Computed values

r2SCAN+U run on Ag2Ni3F8 in C2/m finished: elastic tensor component C44 = 20.3 GPa, elastic tensor component C55 = 16.6 GPa, elastic tensor component C66 = 7.0 GPa, elastic tensor component C15 = 5.1 GPa, elastic tensor component C25 = 0.5 GPa, elastic tensor component C35 = 7.8 GPa
r2SCAN+rVV10 shifted to the HSE06 gap run on Rb2CdPH in No. 11 finished: refractive index n (λ → ∞) = 2.29, ion-clamped dielectric constant = 5.24, index of refraction at 589 nm = 2.63, optical anisotropy Δn in the long-wavelength limit = 0.380, Δn at 589 nm = 0.618, energy at which direct absorption first reaches 1 per micrometre = 2.53 eV
DFT-r2SCAN run on Sr4IrGe in No. 15 finished: fractional change in magnetic moment per fractional change in volume = -1.53, B = 26.9 GPa
r2SCAN+rVV10 run on La4GePS2 in No. 10 finished: CIE L* = 59, CIELAB a* (+ red, − green) = 2, yellowness (b*) = -4, CIELAB chroma = 4
DFT-r2SCAN run on Ca2MgTaO6 in No. 14 finished: formation energy = -3.00 eV/atom
DFT-r2SCAN run on MnRh4Ga3 in No. 47 finished: minimum Rh–Ga interatomic distance = 2.55 Å, minimum Mn–Rh interatomic distance = 2.61 Å
r2SCAN+rVV10 run on Hg2CdZnS4 in I-4 finished: incompressibility = 67 GPa
DFT-r2SCAN run on monoclinic vaterite (CaCO3) in No. 15 finished: formation energy = -2.43 eV/atom; vs experiment: CaCO3 (R-3c): formation enthalpy -1207.6 kJ/mol (298 K)